{"formula": "manganese thiochromite (MnCr2S4)", "sg": "C2/m, No. 12", "case": "at T = 600 K", "xc": "r2SCAN", "phonon thermal conductivity (κph) [W/(m·K)]": 2.8, "isotopically pure κph [W/(m·K)]": 2.8, "lattice thermal conductivity at a grain size of 100 nm [W/(m·K)]": 2.3, "lattice thermal diffusivity αL [mm²/s]": 1.2, "volumetric heat capacity at constant volume [MJ/(m³ K)]": 2.31, "heat-capacity-weighted anharmonic phonon linewidth as a percentage of frequency": 3.5}
{"formula": "lutetium disilicate (Lu2Si2O7)", "sg": "P4_32_12, No. 96", "case": "at T = 600 K", "xc": "r2SCAN", "phonon thermal conductivity (κph) [W/(m·K)]": 3.4, "isotopically pure κph [W/(m·K)]": 3.4, "lattice thermal conductivity at a grain size of 100 nm [W/(m·K)]": 2.5, "lattice thermal diffusivity αL [mm²/s]": 1.1, "volumetric heat capacity at constant volume [MJ/(m³ K)]": 3.13, "heat-capacity-weighted anharmonic phonon linewidth as a percentage of frequency": 2.8}
{"formula": "Ba2ZnSi2S7", "sg": "C2/c", "case": "at 300 K", "xc": "r2SCAN+rVV10", "phonon thermal conductivity (κph) [W/(m·K)]": 2.0, "isotopically pure κph [W/(m·K)]": 2.0, "lattice thermal conductivity at a grain size of 100 nm [W/(m·K)]": 1.2, "lattice thermal diffusivity αL [mm²/s]": 1.4, "volumetric heat capacity at constant volume [MJ/(m³ K)]": 1.45, "heat-capacity-weighted anharmonic phonon linewidth as a percentage of frequency": 2.3}
{"formula": "alpha-yttrium sulfofluoride", "sg": "P4/nmm, No. 129", "case": "at T = 300 K", "xc": "r2SCAN", "phonon thermal conductivity (κph) [W/(m·K)]": 5.4, "isotopically pure κph [W/(m·K)]": 5.5, "lattice thermal conductivity at a grain size of 100 nm [W/(m·K)]": 4.2, "lattice thermal diffusivity αL [mm²/s]": 2.4, "volumetric heat capacity at constant volume [MJ/(m³ K)]": 2.29, "heat-capacity-weighted anharmonic phonon linewidth as a percentage of frequency": 2.0}
{"formula": "CrMnO12P3Ti", "sg": "R3c, No. 161", "case": "at T = 300 K", "xc": "r2SCAN+U", "phonon thermal conductivity (κph) [W/(m·K)]": 3.0, "isotopically pure κph [W/(m·K)]": 3.0, "lattice thermal conductivity at a grain size of 100 nm [W/(m·K)]": 2.4, "lattice thermal diffusivity αL [mm²/s]": 1.4, "volumetric heat capacity at constant volume [MJ/(m³ K)]": 2.21, "heat-capacity-weighted anharmonic phonon linewidth as a percentage of frequency": 2.7}
{"formula": "CrO8Sr4Ta", "sg": "Cmmm, No. 65", "case": "at T = 300 K", "xc": "r2SCAN+U", "a-axis lattice thermal conductivity [W/(m·K)]": 4.7, "κ_lat (b axis) [W/(m·K)]": 3.4, "κL along c [W/(m·K)]": 4.3}
{"formula": "Sc2Te3", "sg": "R-3", "case": "at 600 K", "xc": "r2SCAN+rVV10", "phonon thermal conductivity (κph) [W/(m·K)]": 1.7, "isotopically pure κph [W/(m·K)]": 1.8, "lattice thermal conductivity at a grain size of 100 nm [W/(m·K)]": 1.3, "lattice thermal diffusivity αL [mm²/s]": 1.3, "volumetric heat capacity at constant volume [MJ/(m³ K)]": 1.37, "heat-capacity-weighted anharmonic phonon linewidth as a percentage of frequency": 3.7}
{"formula": "samarium orthoniobate (SmNbO4)", "sg": "C2/c, No. 15", "case": "at T = 300 K", "xc": "r2SCAN", "phonon thermal conductivity (κph) [W/(m·K)]": 4.1, "isotopically pure κph [W/(m·K)]": 4.1, "lattice thermal conductivity at a grain size of 100 nm [W/(m·K)]": 3.2, "lattice thermal diffusivity αL [mm²/s]": 1.7, "volumetric heat capacity at constant volume [MJ/(m³ K)]": 2.45, "heat-capacity-weighted anharmonic phonon linewidth as a percentage of frequency": 2.6}
{"formula": "CsP3Zn4", "sg": "P4/mmm, No. 123", "case": "at T = 300 K", "xc": "r2SCAN", "a-axis lattice thermal conductivity [W/(m·K)]": 2.6, "κ_lat (b axis) [W/(m·K)]": 2.6, "κL along c [W/(m·K)]": 1.1}
{"formula": "ordered Mg0.25Zn0.75S", "sg": "I-42m, No. 121", "case": "at T = 300 K", "xc": "r2SCAN", "phonon thermal conductivity (κph) [W/(m·K)]": 19, "isotopically pure κph [W/(m·K)]": 20, "lattice thermal conductivity at a grain size of 100 nm [W/(m·K)]": 6.2, "lattice thermal diffusivity αL [mm²/s]": 10, "volumetric heat capacity at constant volume [MJ/(m³ K)]": 1.83, "heat-capacity-weighted anharmonic phonon linewidth as a percentage of frequency": 1.4}
{"formula": "AuPt2S4", "sg": "P2/m, No. 10", "case": "at T = 300 K", "xc": "r2SCAN", "phonon thermal conductivity (κph) [W/(m·K)]": 1.5, "isotopically pure κph [W/(m·K)]": 1.5, "lattice thermal conductivity at a grain size of 100 nm [W/(m·K)]": 1.3, "lattice thermal diffusivity αL [mm²/s]": 0.79, "volumetric heat capacity at constant volume [MJ/(m³ K)]": 1.92, "heat-capacity-weighted anharmonic phonon linewidth as a percentage of frequency": 5.2}
{"formula": "La2O6SnSr", "sg": "R-3, No. 148", "case": "at T = 300 K", "xc": "r2SCAN", "phonon thermal conductivity (κph) [W/(m·K)]": 3.1, "isotopically pure κph [W/(m·K)]": 3.2, "lattice thermal conductivity at a grain size of 100 nm [W/(m·K)]": 2.2, "lattice thermal diffusivity αL [mm²/s]": 1.4, "volumetric heat capacity at constant volume [MJ/(m³ K)]": 2.21, "heat-capacity-weighted anharmonic phonon linewidth as a percentage of frequency": 4.9}